BaMoO3 (space group Cm), (001) surface, ending in Mo over BaO3 and, on the other side, ending in 3 O over Ba / r2SCAN+U / γ_avg: 0.81 J m-2 / mean direction-averaged surface stress (tensile positive): -1.2 N/m
(100)-oriented Ru2NbIn surface (space group Fm-3m), terminated by 2 Ru over NbIn and, on the other side, terminated by NbIn over 2 Ru / r2SCAN / γ_avg: 2.80 J m-2 / mean direction-averaged surface stress (tensile positive): 3.1 N/m
Mo3Si4 (space group I4/mmm), (001) surface, ending in Si over Mo / r2SCAN / γ_avg: 2.36 J m-2 / mean direction-averaged surface stress (tensile positive): -0.3 N/m
(0001)-oriented NiAs-type IrSn surface, terminated by Sn over Ir and, on the other side, terminated by Ir over Sn / r2SCAN / γ_avg: 2.10 J m-2 / mean direction-averaged surface stress (tensile positive): -1.3 N/m
sudburyite (PdSb) (space group P63/mmc), (10-11) slab, terminated by Sb over Pd and, on the other side, terminated by Pd over Sb / r2SCAN / γ_avg: 0.83 J m-2 / mean direction-averaged surface stress (tensile positive): 0.5 N/m
(001)-oriented Hf5Si4 surface (space group P41212), terminated by half a layer of Hf over Hf and Si / r2SCAN / γ_avg: 2.18 J m-2 / mean direction-averaged surface stress (tensile positive): 1.7 N/m
(110)-oriented SrCu3Ru4O12 surface (space group Im-3), terminated by half a layer of O over 2 O and O and, on the other side, terminated by half a layer of O over Cu2Ru2O2 / r2SCAN / γ_avg: 1.60 J m-2 / mean direction-averaged surface stress (tensile positive): 1.2 N/m
(0001)-oriented shandite-type Co3In2S2 surface, terminated by In over S and, on the other side, terminated by S over Co3In / r2SCAN / γ_avg: 0.80 J m-2 / mean direction-averaged surface stress (tensile positive): 0.5 N/m
(110)-oriented YbB6 surface (space group Pm-3m), terminated by YbB2 over 2 B and, on the other side, terminated by 2 B over 2 B / r2SCAN / γ_avg: 2.54 J m-2 / mean direction-averaged surface stress (tensile positive): 1.1 N/m
BiSc6S3 (space group P21/m), (001) surface, ending in Sc over S and, on the other side, ending in Bi over Sc / r2SCAN / γ_avg: 0.97 J m-2 / mean direction-averaged surface stress (tensile positive): 0.9 N/m
Cu10Sn3 (space group P63/m), (10-10) surface, ending in Cu2Sn over 2 Cu and, on the other side, ending in Sn over Cu5Sn / r2SCAN / γ_avg: 1.04 J m-2 / mean direction-averaged surface stress (tensile positive): 2.3 N/m
(001)-oriented CuV3O8 surface (space group P-1), terminated by Cu over O and, on the other side, terminated by O over O and V / r2SCAN / γ_avg: 0.63 J m-2 / E_CBM − ESS (lowest unoccupied surface state): 0.15 eV / mean direction-averaged surface stress (tensile positive): -0.9 N/m